DFT (r2SCAN) run on CsNaPdH2 [Cmcm] finished: unit-cell volume (Z = 4) = 418.8 Å³
MACE-MPA-0 (machine-learned potential) run on Ba4Sr6NiPd [Pmmm] finished: volume of the conventional unit cell = 592.9 Å³, number of formula units Z = 1, volume per atom = 49.41 Å³
PET-OMAD-S (machine-learned potential) run on BaAg2S2 [I4_1/amd] finished: unit cell volume = 514.4 Å³, number of atoms in the cell = 20
DFT (PBEsol) run on LaHgPb [P63mc] finished: unit cell volume = 167.3 Å³, number of atoms in the cell = 6
DFT (PBEsol) run on Sc4CS3 [Cmmm] finished: unit-cell volume = 256.2 Å³, number of formula units Z = 2, volume per atom = 16.01 Å³
r2SCAN+rVV10 run on Zr2B2S [P63/mmc] finished: unit cell volume (Z = 2) = 130.8 Å³
DFT (r2SCAN) run on Li3Bi3Te2O12 [Ia-3d] finished: volume of the conventional unit cell = 1990 Å³, number of formula units Z = 8
DFT (r2SCAN) run on PbBi2MgO8 [P-1] finished: cell volume V (Z = 1) = 158.6 Å³
DFT (PBEsol) run on Ni2Co4Pd [R3m] finished: unit cell volume (hexagonal axes, Z = 3) = 233.6 Å³
r2SCAN+U run on LiAg2CoF6 [P-1] finished: cell volume = 130.9 Å³, number of atoms in the cell = 10, volume per atom = 13.09 Å³
r2SCAN+rVV10 run on RbKThBr6 [P-31c] finished: volume of the conventional unit cell = 742.0 Å³, number of formula units Z = 2
PET-MAD-S 1.6 (machine-learned potential) run on ZrS [P4/nmm] (remark: doubtful: it relaxed to a cell whose proportions differ from the given one's by over 8%) finished: unit cell volume = 74.52 Å³, number of formula units Z = 2